DFT results

[r2SCAN] Rh₅Si₃ (Pbam): conventional cell volume = 211.4 Å³, number of formula units Z = 2
[SevenNet-0 (machine-learned potential)] Sc8Fe3RuPd4 (I4/mmm): cell volume V = 533.7 Å³, number of formula units Z = 2
[r²SCAN+rVV10] InAl₂BiSb₂ (Imm2): cell volume V (Z = 2) = 381.4 Å³
[mBEEF] Ga3SiCN3 (Pm): unit cell volume = 88.04 Å³, number of formula units Z = 1
[WC] cubic BaMoO₃: conventional cell volume = 65.11 Å³, number of formula units Z = 1
[vdW-DF-C09] NbC (P6̄m2): cell volume = 22.90 Å³, number of atoms in the cell = 2
[r2SCAN] Tm₄Ni₂InGe₄ (C2/m): unit cell volume (Z = 2) = 417.3 Å³
[r²SCAN+rVV10] HgCdSn₂Sb₄ (I4̄): unit cell volume = 549.8 Å³, number of formula units Z = 2, volume per atom = 34.36 Å³
[vdW-DF-cx] Sr2HfTiO6 (Fm-3m): volume of the unit cell = 516.3 Å³, number of formula units Z = 4
[r2SCAN] Ti₃MoAl₂N₂ (P3m1): cell volume V (Z = 1) = 104.1 Å³
[PBEsol] Tl₂VCl₆ (Fm3̄m): conventional cell volume = 876.9 Å³, number of formula units Z = 4, volume per atom = 24.36 Å³
[PET-OMAD-S (machine-learned potential)] Zr₃ZnP (Cmcm): unit-cell volume (Z = 4) = 389.3 Å³